DFT results

rhombohedral CsRbAuI in R3m, no. 160
functional: r²SCAN+rVV10
formation energy: -0.9 eV per atom